Computed values

cubic Laves phase Cr2Ta, point defect Mo(Ta), sublattice concentration 1/8 by LAK -> electronic DOS in a window of about ±0.4 eV centered on the Fermi energy 0.955 states/eV per atom
orthorhombic Lu3Co2Ge7 (lutetium cobalt germanide) in Cmmm by r2SCAN meta-GGA -> crystal density 9.14 g/cm³, energy above the lowest-energy combination of other phases 49 meV/atom, cohesive energy of the solid 4.62 eV per atom, N(EF) 0.46 per eV per atom
orthorhombic Fe-Ru-Ir compound FeRuIr4 in Pmmm by r2SCAN meta-GGA -> normalized volume derivative of the magnetic moment, (V/M)(dM/dV) 1.06, inverse volume compressibility 321 GPa
cubic KSrHgSb (potassium strontium mercury antimonide) in F-43m by r2SCAN+rVV10 shifted to the HSE06 gap -> direct absorption coefficient at 589 nm 69 per μm, ideal solar conversion efficiency of a 0.5 micron thick PV cell without phonon-assisted absorption 30.9 %
monoclinic AgCa2CuLa2Pd2 in Cm by MACE-MPA-0 (machine-learned potential) -> V/N 26 Å³/atom
orthorhombic GeNiPtSi in Pmm2, at 2.5 GPa by HSEsol -> lowest Γ-point phonon frequency excluding acoustic modes (imaginary reported as negative) 135.9 cm⁻¹
orthorhombic Pt-Fe-Al compound Pt2FeAl in Pmmn by r2SCAN meta-GGA -> average Bader charge of Pt -1.45 e, average Bader charge of Fe 0.81 e, average Bader charge of Al 2.10 e
orthorhombic Ca-Pd-Ag compound Ca5Pd2Ag2 in Cmce by r2SCAN meta-GGA -> V/N 26 Å³/atom
LiTlS in P4/nmm, Tl vacancy, in the growth that favours it most by r2SCAN+rVV10 with HSE06 band edges -> defect formation energy at the valence band maximum (q = 0) 1.27 eV, defect formation energy at the valence band maximum (q = -1) 1.28 eV
monoclinic Hf-Zn-Al compound Hf3Zn2Al4 in C2/m by r2SCAN meta-GGA -> Hf 5d orbital occupancy per atom 3.4, centre of gravity of the occupied Hf 5d states with respect to the Fermi energy -2.43 eV, Zn 3d orbital occupancy per atom 9.9, centre of gravity of the occupied Zn 3d states with respect to the Fermi energy -7.90 eV, Al 3p orbital occupancy per atom 2.5, centre of gravity of the occupied Al 3p states with respect to the Fermi energy -3.57 eV
BaAg4O3 in Pbcn by r2SCAN meta-GGA -> calculated VBM–CBM gap 1.5 eV
rhombohedral MgIn2Te4 (magnesium indium telluride) in R-3m by r2SCAN+rVV10 -> electron effective mass for density of states calculations 0.12 m_e, effective DOS Nc (T = 300 K) 1e+18 cm^-3, energy offset of the second conduction band from the first 0.87 eV, hole effective mass 1.4 m_e, hole DOS effective mass 5.7 m_e, effective density of states at the valence band edge at 300 K 3.4e+20 cm^-3